Computed values

Within HSE06, a defect pair of substitutional B on the Si site and a vacancy on the Si sublattice in 4H-SiC (remark: B_Si–v_Si can rearrange into a lower defect; v_Si can rearrange into a lower defect) is found to have a binding energy (positive if they attract) (Fermi level at mid-gap) of -0.06 eV.
BaMnOsO6 [P312, no. 149] ((0001) biaxial strain, ε = -3%) was studied in r²SCAN, where its volume equals 14.0 Å³ per atom.
Within r2SCAN+rVV10 with HSE06 band edges, substitutional Fe on the Sn site in Ag2CdSnSe2S2 [Fmm2, no. 42] is found to have a unpaired electrons (charge 0) of 4 and a unpaired electrons (charge -1) of 5.
Interstitial O in post-perovskite MgGeO3 was studied in r2SCAN with HSE06 band edges, where its transition level above valence band (+1/0) equals 1.46 eV, its transition level below conduction band (+1/0) equals 3.27 eV, its transition level above valence band (0/-2) equals 4.30 eV and its transition level below conduction band (0/-2) equals 0.43 eV.
Within r²SCAN, Nb3V8Sn [P3m1, no. 156] is found to have a formation energy of -0.04 eV per atom.
La2Hf [Immm, no. 71] was studied in PET-OMat-S (machine-learned potential), where its volume equals 31.0 Å³ per atom.
cadmium thiogallate (CdGa2S4) was studied in r2SCAN+rVV10, where its net magnetic moment equals 0.00 μB per atom.
LaRhS3 [Pnma, no. 62] was studied in r²SCAN, where its energy above hull equals 8 meV/atom, its cohesive energy equals 5.21 eV/atom and its density equals 5.73 g/cm³.
Ni5Al6 [Immm, no. 71] was studied in r²SCAN, where its volume equals 12.5 Å³ per atom.
Within r2SCAN+rVV10, Sr3Bi5 [Fdd2, no. 43] is found to have a volume of 35.5 Å³ per atom.
Within r²SCAN, Ba2Mg3Ag2 [C2/m, no. 12] is found to have an elastic constant (C11) of 39.5 GPa, an elastic constant (C12) of 21.6 GPa, an elastic constant (C13) of 16.7 GPa, an elastic constant (C22) of 49.0 GPa, an elastic constant (C23) of 25.1 GPa and an elastic constant (C33) of 45.1 GPa.
MgFeAlO4 [P4122, no. 91] (at T = 600 K) was studied in r2SCAN+U, where its frequency below which heat is carried (50%) equals 84 cm-1 and its frequency below which heat is carried (90%) equals 156 cm-1.
SrMn2Co2AlGe2Si [P4mm] was studied in r²SCAN, where its largest atomic moment equals 3.49 μB, its magnetisation equals 0.08 T, its size of the spin polarisation at Fermi level equals 9 % and its lead of parallel spins over the best other order equals -11.6 meV per magnetic atom.
LaYSeS [R3m] was studied in r²SCAN, where its width of hyperbolic range equals 0.27 eV and its mean interband ε2 from 800 to 2500 nm equals 28.
Within r2SCAN+U, Zn2MnSbO6 [P21/m] is found to have a distance to the next valence band of its spin of 0.24 eV.
Rb2KInBr4 [P2/m, no. 10] was studied in r2SCAN+rVV10, where its quadrupole coupling size (In) equals 8.73 MHz and its highest NQR line (In) equals 1.37 MHz.
Within r²SCAN, LaNiCu2Zn [Imm2, no. 44] is found to have a formation energy of -0.20 eV per atom.
Within r²SCAN, La5Ru3Ge2 [I213] is found to have a permittivity at 633 nm (ε1) of 5.6 and a permittivity at 633 nm (ε2) of 27.
Within PET-MAD-S 1.6 (machine-learned potential), YScSe2 [R3m, no. 160] is found to have a lowest optical phonon at the zone centre (negative if imaginary) of 145.1 cm⁻¹.
A vacancy on the Pr sublattice in LiPrO2 [P21/c, no. 14] was studied in r2SCAN with HSE06 band edges (remark: further charges may be stable), where its unpaired electrons outside 4f shells (charge +1) equals 0.00, its unpaired electrons outside 4f shells (charge -2) equals 1 and its unpaired electrons outside 4f shells (charge -3) equals 0.00.
CuSeO3 [P21/c, no. 14] (at T = 300 K) was studied in r2SCAN+rVV10, where its lattice thermal conductivity (a) equals 4.3 W/(m K), its lattice thermal conductivity (b) equals 4.4 W/(m K) and its lattice thermal conductivity (c) equals 6.5 W/(m K).
Within PBEsol, ordered In0.5Al0.5P [P-4m2, no. 115] (remark: without LO-TO splitting) is found to have a highest zone-center phonon frequency of 422 cm⁻¹.
Pb6In10S21 [C2/m, no. 12] was studied in r²SCAN, where its electrons per atom (filled shells, S 3p) equals 4.7 and its band centre from the valence band top (filled shells, S 3p) equals -2.34 eV.
A neutral vacancy on the C sublattice (site 1 of 2) in Zr8C3N4 [C2/m, no. 12] (30-atom host supercell) was studied in r²SCAN, where its mean outward shift of the defect site's first shell of neighbours equals 0.076 Å and its largest shift of a host atom equals 0.089 Å.
Rb2CuF5 [P4/mmm, no. 123] was studied in r²SCAN, where its mean electron effective mass equals 3.00 electron masses.
BaYHf2N4 [R-3m] was studied in r²SCAN, where its net magnetic moment equals 0.00 μB per atom.
Within r²SCAN, Hf3Fe4Al [P4/mmm, no. 123] is found to have a log moment slope with log volume of 1.80 and a hydrostatic bulk modulus of 151 GPa.
Within r²SCAN, Sr2Mg6Ga3 [P-62m] is found to have a shear modulus of 19.3 GPa, a Young's modulus of 49.3 GPa, a Poisson ratio of 0.28, a density of 3.10 g/cm³, a hydrostatic bulk modulus of 37.0 GPa and a universal anisotropy index of 0.05.
Within r²SCAN, HfNb2Ga [Cmcm, no. 63] is found to have a states at the Fermi level per eV per atom of its element (Hf 5d) of 0.95, a states at the Fermi level per eV per atom of its element (Nb 4d) of 0.82, a states at the Fermi level per eV per atom of its element (Ga 4s) of 0.030 and a states at the Fermi level per eV per atom of its element (Ga 4p) of 0.30.
ZrNb6Cl18 [R-3, no. 148] was studied in r2SCAN+rVV10, where its mean Bader basin volume (Zr) equals 11.8 Å³, its mean Bader basin volume (Nb) equals 13.7 Å³ and its mean Bader basin volume (Cl) equals 27.0 Å³.
Zr2AgNiCu2In2 [P-4m2, no. 115] was studied in PET-OMat-S (machine-learned potential), where its elastic constant C44 equals 66.81 GPa, its Poisson's ratio (Hill average) equals 0.330, its longitudinal speed of sound in a polycrystal equals 4.536 km/s, its transverse speed of sound in a polycrystal equals 2.287 km/s and its elastic Debye temperature equals 295.9 K.
Ba2AlTaO6 [Fm-3m, no. 225] (+1.5% strain applied along the [001] axis) was studied in r²SCAN, where its volume equals 12.7 Å³ per atom.